Computed values

Task: estimate the r2SCAN meta-GGA result for Hf2MnB2 (P4/mbm).
Answer: Hf 5d orbital occupancy per atom 3.0, mean energy of the filled hafnium 5d states measured from the Fermi level -2.61 eV, Mn 3d orbital occupancy per atom 5.9, mean energy of the filled manganese 3d states measured from the Fermi level -1.27 eV, B 2p orbital occupancy per atom 2.6 and mean energy of the filled boron 2p states measured from the Fermi level -2.97 eV

Q: What does PET-OMat-S (machine-learned potential) give for Sr2Cr3O3S2 (Pbam) (remark: without LO-TO splitting)?
A: The ω_max(Γ) is 535 cm^-1.